| Crystal | Symmetry | System | Method | Remark | Result |
|---|---|---|---|---|---|
| LiY3Se4 | #139 | - | LAK | - | density 5.04 g/cm³; states at Fermi level 0.35 per eV per atom |
| Cs5BiMo4O16 | C2/c | Bi on Mo's site, site 8f at 0.21 0.31 0.64 | r2SCAN with HSE06 band edges | - | unpaired electrons (charge +3) 2; unpaired electrons (charge +2) 1; unpaired electrons (charge +1) 0.00; unpaired electrons (charge 0) 1; unpaired electrons (charge -1) 0.00 |
| LiTl2InF6 | Fm-3m | - | r²SCAN | - | mean Bader charge (Li) 0.93 e; mean Bader charge (Tl) 0.88 e; mean Bader charge (In) 2.16 e; mean Bader charge (F) -0.81 e |
| CaTa4O11 | P6322 | - | r²SCAN | - | elastic constant (C11) 240 GPa; elastic constant (C12) 198 GPa; elastic constant (C13) 111 GPa; elastic constant (C33) 386 GPa; elastic constant (C44) 91.0 GPa |
| PbGeI3 | #164 | - | r2SCAN+rVV10 | - | volume 39.0 Å³/atom |
| TlPbCeBr6 | P-31c | - | r2SCAN+U | - | quadrupole coupling size (Br) 82.0 MHz; highest NQR line (Br) 43.3 MHz |
| SrMgPt2In | #119 | - | r²SCAN | - | resistivity times mean free path along worst axis 15.5 ×10⁻¹⁶ Ω m² |
| HfTiNi2Ge4 | P4mm | neutral Ni-on-Hf antisite, 32-atom cell, from the pure elements | HSE | doubtful: it includes the strain energy of another functional's geometry | defect formation energy 2.56 eV |
| Cd4SnSiO8 | #10 | - | r²SCAN | - | lattice constant a 5.554 Å; lattice constant b 3.076 Å; lattice constant c 9.760 Å; density 7.218 g/cm³; mean distance to the nearest neighbour 2.036 Å; β of the conventional cell 91.95 ° |
| Sc6As5Te | #12 | - | r²SCAN | - | volume 21.3 Å³/atom |
| double perovskite Sr2CeIrO6 | - | - | r²SCAN | - | net moment 0.10 μB/atom |
| BiFeIn2O6 | #146 | at a temperature of 600 K | r2SCAN+U | - | frequency below which heat is carried in 100 nm grains (50%) 53 cm-1; frequency below which heat is carried in 100 nm grains (90%) 197 cm-1 |
| SrSe3 | #113 | - | GGA-PBEsol | without LO-TO splitting | top optical phonon 239 cm-1 |
| YCuZn2 | #63 | - | r²SCAN | metallic, and in good metals electrons carry most of the heat | bulk over shear modulus 2.64; longitudinal sound speed 4.42 km/s; transverse sound speed 2.22 km/s; mean sound speed 2.48 km/s; Debye temperature 286 K; minimum lattice thermal conductivity 0.74 W/(m K) |
| Cs3Li2CeCl9 | #164 | - | r2SCAN+rVV10 | - | nearest neighbours (Li–Cl) 2.34 Å; nearest neighbours (Ce–Cl) 2.62 Å; nearest neighbours (Cs–Cl) 3.52 Å |
| Pb2SbBr | #166 | - | r2SCAN+rVV10 | - | permittivity at 633 nm (ε1) 22; permittivity at 633 nm (ε2) 23 |
| Ag6GaSn | P4/mmm | - | r²SCAN | - | elastic constant (C11) 106 GPa; elastic constant (C12) 88.6 GPa; elastic constant (C13) 83.2 GPa; elastic constant (C33) 107 GPa; elastic constant (C44) 32.2 GPa; elastic constant (C66) 36.1 GPa |
| ScRu2In | #123 | - | r²SCAN | - | resistivity times mean free path along worst axis 9.72 ×10⁻¹⁶ Ω m²; spin polarisation of current 7 % |
| SrMgPO4F | #15 | - | GGA-PBEsol | - | static permittivity 11.6 |
| Sc2NiAs | #38 | -2% isotropic strain within the (001) plane | HSE | - | volume 17.2 Å³/atom |
| W3Mo(1 1 0) | #123 | top layer a half layer of WMo, then 2 W | r²SCAN | - | work function 3.00 eV |
| 1T-hafnium ditelluride | - | external pressure of 0.5 GPa | r2SCAN+D3(BJ) | - | lowest optical phonon at the zone centre (negative if imaginary) 96.75 cm⁻¹ |
| tellurium disulfide (TeS2) | #5 | holes in the valence band | r2SCAN + spin-orbit coupling | - | Seebeck coefficient at 300 K (doping 1e+18 per cm³) 545 μV/K; Seebeck coefficient at 300 K (doping 1e+19 per cm³) 349 μV/K; Seebeck coefficient at 300 K (doping 1e+20 per cm³) 167 μV/K; Seebeck coefficient at 300 K (doping 1e+21 per cm³) 41 μV/K |
| benzonitrile (C7H5N) | #7 | - | r2SCAN+rVV10 | - | mean Bader charge (C) 0.10 e; mean Bader charge (N) -1.31 e |